Calculated properties

intermetallic Cr12Pd3Rh [Fm-3]; r2SCAN; unit cell volume: 786.7 Å³; number of formula units Z: 4
barium rhodium bismuth oxide (BaRhBiO6) [P312]; PBEsol; unit cell volume (Z = 1): 144.4 Å³
titanium zinc nitride (Ti2ZnN) [R-3m]; PBEsol; unit cell volume (hexagonal axes): 152.4 Å³; number of atoms in the cell: 12; volume per atom: 12.70 Å³
calcium titanium oxide (Ca4Ti3O10) [I4/mmm]; PBE; unit cell volume: 411.4 Å³; number of atoms in the cell: 34
lead cadmium selenide (Pb4CdSe5) [Immm]; HSE06; unit cell volume (20 atoms): 561.8 Å³
K2 S1 Se3 Ta2 [P3m1]; PET-OMat-S (machine-learned potential); unit cell volume: 178.4 Å³; number of formula units Z: 1
La2InGa2 [Cmmm]; r2SCAN; unit cell volume: 265.2 Å³; number of formula units Z: 2
C1 Hg1 S1 Si1 [P3m1]; MACE-MPA-0 (machine-learned potential) (remark: doubtful: it relaxed to a cell whose proportions differ from the given one's by over 8%); unit cell volume: 66.19 Å³; number of formula units Z: 1; volume per atom: 16.55 Å³
Cd7 O3 Te4 [R3m]; r2SCAN; unit cell volume (hexagonal axes, Z = 3): 1094 Å³; volume per atom: 26.05 Å³
MnFe3Ga4 [P4/mmm]; PBEsol; unit cell volume: 94.84 Å³; number of atoms in the cell: 8
fcc palladium; PBE; unit cell volume: 61.19 Å³; number of atoms in the cell: 4
magnesium zinc telluride (MgZn2Te3) [P3m1]; PET-OMat-S (machine-learned potential); unit cell volume: 374.4 Å³; number of formula units Z: 2